Computed values

* NaCl-type barium selenide: GGA-PBE volume of the unit cell 302.6 Å³, number of atoms in the cell 8
* hexagonal Nb3RuS6 in P6322: r²SCAN unit cell volume (20 atoms) 346.0 Å³
* AuCu3-type UGe3 in Pm-3m: r²SCAN unit cell volume (Z = 1) 75.88 Å³
* monoclinic OSSc in Cm: optB88-vdW volume of the conventional unit cell (12 atoms) 187.2 Å³, volume per atom 15.60 Å³
* InGa2AlSb2As2 in Cm: SevenNet-0 (machine-learned potential) unit cell volume 451.9 Å³, number of atoms in the cell 16
* GdCd4O(BO3)3 in Cm: GGA-PBEsol unit cell volume (36 atoms) 428.0 Å³, volume per atom 11.89 Å³
* tetragonal LaPt2Si2 in I4/mmm: SevenNet-0 (machine-learned potential) unit-cell volume 185.8 Å³, number of atoms in the cell 10
* cubic Hg4SeTe3 in P-43m: Stillinger-Weber (force field) unit cell volume 258.0 Å³, number of formula units Z 1, volume per atom 32.24 Å³
* monoclinic CaO6Pt3 in C2/m: r²SCAN unit cell volume 288.4 Å³, number of formula units Z 2
* rhombohedral BrCl3Pb2 in R3m: r²SCAN+rVV10 cell volume V (hexagonal axes, 18 atoms) 527.9 Å³
* Y2CuSe3Br in P3m1: r²SCAN+rVV10 cell volume (Z = 1) 181.0 Å³, volume per atom 25.85 Å³
* SnNBr in P4/nmm: r²SCAN volume of the conventional unit cell 126.6 Å³, number of atoms in the cell 6
* IrPd2Ge4 in P-1: GGA-PBEsol cell volume V (Z = 1) 113.5 Å³, volume per atom 16.21 Å³
* Cu2SbAsS8 in C2: vdW-DF3-opt2 unit cell volume (24 atoms) 577.6 Å³
* defect chalcopyrite cadmium aluminum selenide: HSEsol conventional cell volume (14 atoms) 353.1 Å³
* trigonal CaO6SiTe in P-31c: r²SCAN unit-cell volume 212.8 Å³, number of formula units Z 2
* L12 Ag3Au: rVV10 unit cell volume 73.02 Å³, number of formula units Z 1, volume per atom 18.25 Å³
* AuIn in Pnma: MACE-MPA-0 (machine-learned potential) unit cell volume (Z = 4) 177.2 Å³
* hexagonal AuC2STa4 in P-6m2: MACE-MPA-0 (machine-learned potential) (remark: doubtful: it relaxed to a cell whose proportions differ from the given one's by over 8%) unit-cell volume (Z = 1) 115.0 Å³
* orthorhombic I2OSr2 in Ibam: MACE-MPA-0 (machine-learned potential) unit cell volume (Z = 4) 658.9 Å³
* rhombohedral BiCuO3 in R-3c: GGA-PBE unit-cell volume (hexagonal axes) 410.9 Å³, number of formula units Z 6
* Sc6Pd5 in Immm: r²SCAN cell volume V 419.3 Å³, number of atoms in the cell 22, volume per atom 19.06 Å³
* cubic LiTl in Fd-3m: r²SCAN unit cell volume 346.9 Å³, number of atoms in the cell 16
* triclinic AgCu3Ge2Se2Te4 in P1: GGA-PBEsol volume of the unit cell 304.7 Å³, number of atoms in the cell 12, volume per atom 25.39 Å³
* trigonal SeTeZn2 in P3m1: r²SCAN+SOC unit cell volume (4 atoms) 102.6 Å³
* AgHg2InSe3S in Cm: GGA-PBEsol unit cell volume (Z = 2) 433.7 Å³
* Pb2TiSnO6 in I4mm: SevenNet-l3i5 (machine-learned potential) volume of the unit cell (Z = 2) 269.3 Å³
* cubic Al2Mn3O12Si3 in Ia-3d: BLYP cell volume (Z = 8) 1653 Å³
* orthorhombic CN2Nb2Ta in Amm2: r²SCAN unit cell volume (Z = 2) 132.3 Å³
* zinc telluride: Stillinger-Weber (force field) unit cell volume (8 atoms) 227.1 Å³
* hexagonal AuSn in P63/mmc: r²SCAN+SOC volume of the conventional unit cell 108.4 Å³, number of atoms in the cell 4, volume per atom 27.10 Å³
* ZrTi2SnSe8 in P2: rev-vdW-DF2 unit cell volume (Z = 1) 285.4 Å³